{"formula": "ferroelectric orthorhombic HfO2(100) on a rhombohedral GeSb2Te4(0001) substrate", "xc": "r²SCAN+rVV10 with HSE06 band edges", "valence band step from GeSb2Te4 to HfO2 [eV]": -3.25, "conduction band step from GeSb2Te4 to HfO2 [eV]": 2.56}
{"formula": "orthorhombic ScAlN2(010) [wurtzite (10-10)] on a cubic In2O3(100) substrate", "xc": "r²SCAN+rVV10 with HSE06 band edges", "valence band step from In2O3 to ScAlN2 [eV]": 1.17, "conduction band step from In2O3 to ScAlN2 [eV]": 2.78}
{"formula": "Pnma CaZrO3(100) on P21/c Sr2B2O5(001)", "xc": "r²SCAN+rVV10 with HSE06 band edges", "valence band step from Sr2B2O5 to CaZrO3 [eV]": 0.51, "conduction band step from Sr2B2O5 to CaZrO3 [eV]": -0.03}
{"formula": "hexagonal AlN(10-10) on a TiO2(110) (P4_2/mnm) substrate", "xc": "r²SCAN+rVV10 with HSE06 band edges", "valence band step from TiO2 to AlN [eV]": 1.06, "conduction band step from TiO2 to AlN [eV]": 3.33}
{"formula": "R-3m RbLaO2(0001) on Pmc21 AlGaN2(110) [wurtzite (10-10)]", "xc": "r²SCAN+rVV10 with HSE06 band edges", "valence band step from AlGaN2 to RbLaO2 [eV]": 2.88, "conduction band step from AlGaN2 to RbLaO2 [eV]": 3.24}
{"formula": "P-3m1 Cs2PtC2(10-10) on F-43m InSb(110)", "xc": "r²SCAN+rVV10 with HSE06 band edges", "valence band step from InSb to Cs2PtC2 [eV]": 0.659, "conduction band step from InSb to Cs2PtC2 [eV]": 2.08}
{"formula": "cubic RbCl(110) on a monoclinic Pb2O3(100) substrate", "xc": "r²SCAN+rVV10 with HSE06 band edges", "valence band step from Pb2O3 to RbCl [eV]": -1.35, "conduction band step from Pb2O3 to RbCl [eV]": 2.96}
{"formula": "cubic KMnF3(100) on an orthorhombic BaTiO3(100) substrate", "xc": "r²SCAN+rVV10 with HSE06 band edges", "valence band step from BaTiO3 to KMnF3 [eV]": 0.55, "conduction band step from BaTiO3 to KMnF3 [eV]": 2.12}
{"formula": "tetragonal CuBSe2(101) on a rhombohedral BaTiO3(11-20) substrate", "xc": "r²SCAN+rVV10 with HSE06 band edges", "valence band step from BaTiO3 to CuBSe2 [eV]": 3.12, "conduction band step from BaTiO3 to CuBSe2 [eV]": 1.80}
{"formula": "tetragonal SrTiN2(001) on a cubic CaSe(100) substrate", "xc": "r²SCAN+rVV10 with HSE06 band edges", "valence band step from CaSe to SrTiN2 [eV]": 1.43, "conduction band step from CaSe to SrTiN2 [eV]": 0.50}
{"formula": "tetragonal Ca4Sb2O(001) on an orthorhombic CaBr2(010) substrate", "xc": "r²SCAN+rVV10 with HSE06 band edges", "valence band step from CaBr2 to Ca4Sb2O [eV]": 3.61, "conduction band step from CaBr2 to Ca4Sb2O [eV]": -0.91}
{"formula": "trigonal Li2ZrF6(10-10) on an orthorhombic GeF2(011) substrate, fit 2", "xc": "r²SCAN+rVV10 with HSE06 band edges", "valence band step from GeF2 to Li2ZrF6 [eV]": -3.12, "conduction band step from GeF2 to Li2ZrF6 [eV]": 0.722}
{"formula": "chalcopyrite MgGeAs2(100) on a cubic Rb2TeCl6(111) substrate", "xc": "r²SCAN+rVV10 with HSE06 band edges", "valence band step from Rb2TeCl6 to MgGeAs2 [eV]": 1.38, "conduction band step from Rb2TeCl6 to MgGeAs2 [eV]": -0.180}
{"formula": "cubic ZnS(110) on an antiperovskite K3AuO(110) substrate", "xc": "r²SCAN+rVV10 with HSE06 band edges", "valence band step from K3AuO to ZnS [eV]": -0.536, "conduction band step from K3AuO to ZnS [eV]": 1.46}
{"formula": "cubic CsAu(110) on a rhombohedral ZnTiO3(10-14) substrate", "xc": "r²SCAN+rVV10 with HSE06 band edges", "valence band step from ZnTiO3 to CsAu [eV]": 2.69, "conduction band step from ZnTiO3 to CsAu [eV]": -1.00}
{"formula": "P-3m1 SrMg2Sb2(0001) on Pmc21 InGaN2(100) [wurtzite (11-20)]", "xc": "r²SCAN+rVV10 with HSE06 band edges", "valence band step from InGaN2 to SrMg2Sb2 [eV]": 0.625, "conduction band step from InGaN2 to SrMg2Sb2 [eV]": 0.325}